Calculated properties

[DFT (PBEsol)] Ba2RuSnO6 (P4/mmm): unit-cell volume (Z = 1) = 132.5 Å³
[DFT (r2SCAN)] tetragonal TiTa3C4 (I4/mmm, tetragonal): unit-cell volume (Z = 2) = 174.1 Å³
[MACE-MPA-0 (machine-learned potential)] orthorhombic HgScAu (Cmcm, orthorhombic): unit-cell volume = 245.4 Å³, number of formula units Z = 4, volume per atom = 20.45 Å³
[DFT (r2SCAN)] Ga3NAs2 (P3m1): unit-cell volume (Z = 2) = 226.1 Å³
[DFT (PBE)] Li8CoO6 (P63cm): unit-cell volume (Z = 2) = 284.2 Å³, volume per atom = 9.475 Å³
[DFT (r2SCAN)] monoclinic Cu2HgIn2S5 (Cm, monoclinic): unit-cell volume (20 atoms) = 442.6 Å³
[r2SCAN+U+rVV10] orthorhombic RbTl2VCl5 (Immm, orthorhombic): unit-cell volume = 522.7 Å³, number of formula units Z = 2
[DFT (PBEsol)] monoclinic RuCu2O2F4 (C2/m, monoclinic): unit-cell volume (Z = 2) = 246.6 Å³
[DFT (r2SCAN)] cubic BeCo (Pm-3m, cubic): unit-cell volume (Z = 1) = 17.03 Å³, volume per atom = 8.517 Å³
[DFT (PBE)] tetragonal Sr2Mn2NiSb4 (P4mm, tetragonal): unit-cell volume = 224.5 Å³, number of atoms in the cell = 9
[PBE+D3(BJ)] MoSeTe (Cm): unit-cell volume = 527.8 Å³, number of atoms in the cell = 24
[DFT (r2SCAN)] Zr (Fm-3m): unit-cell volume (4 atoms) = 93.25 Å³
[hybrid DFT (HSE06)] In4Si3GeO14 (P1): unit-cell volume = 266.9 Å³, number of atoms in the cell = 22
[r2SCAN+rVV10] trigonal KCa7GaSn6Te7O42 (P3, trigonal): unit-cell volume (64 atoms) = 867.2 Å³, volume per atom = 13.55 Å³
[PET-MAD-S 1.6 (machine-learned potential)] tetragonal SrCaHf2O6 (P4/mmm, tetragonal): unit-cell volume (10 atoms) = 137.5 Å³
[DFT (PBEsol)] ZrGe (Cmcm): unit-cell volume (8 atoms) = 146.4 Å³
[DFT (r2SCAN)] tetragonal Zr3VFe4 (P4/mmm, tetragonal): unit-cell volume = 126.2 Å³, number of formula units Z = 1, volume per atom = 15.77 Å³
[r2SCAN+rVV10] rhombohedral CsHgIn2Br8 (R-3, rhombohedral): unit-cell volume (hexagonal axes) = 1270 Å³, number of formula units Z = 3, volume per atom = 35.28 Å³
[DFT (PBEsol)] orthorhombic MoAl (Pmma, orthorhombic): unit-cell volume (4 atoms) = 59.85 Å³
[HSE06+D3] spinel ZnCr2S4 (Fd-3m, cubic) (remark: D3 may have made this false): unit-cell volume = 989.5 Å³, number of formula units Z = 8
[hybrid DFT (HSE06)] gamma TiAl: unit-cell volume (Z = 1) = 32.04 Å³, volume per atom = 16.02 Å³
[r2SCAN+rVV10] triclinic Cs2RbInCl6 (P1, triclinic): unit-cell volume = 343.7 Å³, number of atoms in the cell = 10, volume per atom = 34.37 Å³
[DFT (PBEsol)] tetragonal NaLaHfSnO6 (I-4, tetragonal): unit-cell volume (20 atoms) = 259.4 Å³
[DFT (PBEsol)] tetragonal Li2PbSnS2Se2 (P-421m, tetragonal): unit-cell volume (16 atoms) = 389.3 Å³